First-principles data

r2SCAN+U predicts that monoclinic GdV(PO4)2 [No. 5] has a total magnetic moment per atom of 0.00 μ_B/atom.